{"compound": "Bi1 Cs1 F6 Rb2", "space_group": "#146", "system": "biaxial ε∥ = +0.5%, (0001) plane", "method": "r2SCAN+SOC", "volume [Å³ per atom]": 23}
{"compound": "Li2 S3 Ti1", "space_group": "#2", "method": "r2SCAN", "volume [Å³ per atom]": 16}
{"compound": "B1 Pt6 Sc2", "space_group": "#225", "method": "MACE-MPA-0 (machine-learned potential)", "volume [Å³ per atom]": 15}
{"compound": "AlSbSe3", "space_group": "Cmc21", "method": "r2SCAN+rVV10", "volume [Å³ per atom]": 28}
{"compound": "Bi1 N9", "space_group": "#148", "method": "r2SCAN+D3(BJ)", "volume [Å³ per atom]": 14}
{"compound": "Ba5 Mg1", "space_group": "#65", "method": "r2SCAN", "volume [Å³ per atom]": 56}
{"compound": "Mg1 Ni1 Pd2", "space_group": "#123", "method": "r2SCAN", "volume [Å³ per atom]": 14}
{"compound": "K2 Li2 Se1 Te1", "space_group": "#99", "method": "LDA", "volume [Å³ per atom]": 25}
{"compound": "Mo1 Ni1 V2", "space_group": "#123", "method": "PBEsol", "volume [Å³ per atom]": 13}
{"compound": "ordered HfTe0.5Se0.5", "space_group": "#7", "method": "r2SCAN", "volume [Å³ per atom]": 22}
{"compound": "Br1 F1 I1 Sc1", "space_group": "#160", "method": "SevenNet-l3i5+D3(BJ) (machine-learned potential)", "volume [Å³ per atom]": 23}
{"compound": "ordered Mg0.5Hg0.5F2", "space_group": "#123", "method": "SevenNet-0 (machine-learned potential)", "volume [Å³ per atom]": 13}
{"compound": "RbHgBrCl2", "space_group": "Cmcm", "method": "r2SCAN+rVV10", "volume [Å³ per atom]": 31}
{"compound": "K2TlScF6", "space_group": "R-3", "method": "r2SCAN", "volume [Å³ per atom]": 18}
{"compound": "Cu4 Sc5 Zr1", "space_group": "#123", "method": "r2SCAN", "volume [Å³ per atom]": 18}
{"compound": "Br1 Cl1 Cu1", "space_group": "#8", "method": "r2SCAN+U+rVV10", "volume [Å³ per atom]": 23}